Simulation summary

nickel aluminum oxide Ni<sub>3</sub>AlO<sub>6</sub> [P2<sub>1</sub>/m] by DFT-r2SCAN → volume of the conventional unit cell 192.6 Å³, number of atoms in the cell 20, volume per atom 9.630 Å³
γ-nickel by r2SCAN+rVV10 → cell volume 41.71 Å³, number of atoms in the cell 4, volume per atom 10.43 Å³
protactinium osmium silicide PaOs<sub>2</sub>Si<sub>2</sub> [I4/mmm] by DFT-r2SCAN → conventional cell volume (10 atoms) 166.3 Å³, volume per atom 16.63 Å³
TlIBr [I4/mmm] by r2SCAN+rVV10 → volume of the conventional unit cell (Z = 4) 416.6 Å³